At the r2SCAN + spin-orbit coupling level, C5H9O4PS (space group Pna21) shows a spin splitting of the valence band of 0.00 meV and a CB spin splitting of 0.00 meV.
At the r2SCAN level, Co3Y3Si7 (space group No. 38) shows a ΔEf of -0.69 eV atom⁻¹.
At the LDA level, NiAs-type magnesium selenide shows an atomic volume of 19.7 Å³/atom.
At the r2SCAN level, OsCeNaH6 (space group No. 216) shows a per-atom electron population of the occupied Ce(5d) states of 1.8, a band center ε_5d − E_VBM of occupied Ce states of -3.94 eV, a per-atom electron population of the occupied Ce(4f) states of 1.2, a band center ε_4f − E_VBM of occupied Ce states of -0.29 eV, a per-atom electron population of the occupied Os(5d) states of 7.2 and a band center ε_5d − E_VBM of occupied Os states of -2.72 eV.
According to r2SCAN, NpSr2CsO5 (space group No. 71) has an energy above the hull (EAH) of 11 meV/atom, a cohesive energy Ec of 5.53 eV atom⁻¹, a ρ_calc of 6.29 g/cc and an energy of formation including the spin-orbit interaction of -3.005 eV atom⁻¹.
According to r2SCAN with HSE06 band edges, a neodymium vacancy in Nd4Na5Si4O16F (space group No. 82) (remark: further charges may be stable) has a ZPL of the conduction-band-to-defect transition (initial charge state -2) of 3.71 eV, a relaxation energy E_rel (electron capture, initial charge -2) of 1.38 eV, an average phonon energy for electron capture in charge state -2 of 69 meV, a lower limit of the Huang-Rhys parameter for electron capture at q = -2 of 20.0, a classical energy barrier to non-radiative electron capture by the defect in charge state -2 of 0.99 eV and a vertical emission energy for radiative electron capture by the -2 state of 2.33 eV.
According to HSE06, Au2Cu2SnIn (space group I4mm) has a ΔEf of -0.14 eV atom⁻¹.
At the r2SCAN+rVV10 level, MnCoS2 (space group No. 115) shows a ρ_calc of 3.91 g/cc.
According to r2SCAN+rVV10, Hg5Se4S (space group R3m) has an atomic volume of 28.3 Å³/atom.
At the r2SCAN level, IrRuO4 (space group No. 65) shows an atomic volume of 10.5 Å³/atom.
At the HSE06 level, W3VO8 (space group No. 71) (-3.6% strain along the [001] axis, no transverse cell relaxation) shows a computed band-gap energy of 0.00 eV.
According to r2SCAN, TiHfN (space group No. 31) has a ρ_calc of 9.62 g/cc, an energy relative to competing phases of 50 meV/atom, a cohesive energy Ec of 6.64 eV atom⁻¹ and a DOS at the Fermi level of 0.44 per eV per atom.
According to r2SCAN+rVV10, Np3NaRb4S8 (space group No. 166) has an atomic volume of 27.8 Å³/atom.
According to r2SCAN, ZnAu5 (space group No. 123) has a plasma frequency of 7.98 eV, a r.m.s. Fermi speed of 12.5 ×10⁵ m/s, a ρ0 × λ of 9.95 ×10⁻¹⁶ Ω m², a lowest Drude plasma frequency of 7.95 eV, a maximum plasma energy ħω_p of 8.03 eV and a ρ × λ (best axis) of 9.69 ×10⁻¹⁶ Ω m².
At the r2SCAN level, Nb4TaSr2O9 (space group No. 123) shows a wavelength of the reflectance dip of 470 nm and a reflectance at the local minimum of the reflection spectrum of 23 %.
At the r2SCAN+rVV10 level, a Cu2S(102)/GeSe(100) stack shows a work of separation of 0.55 J/m2, a shortest film–substrate distance of 2.36 Å and an interface dipole of 1.08 eV.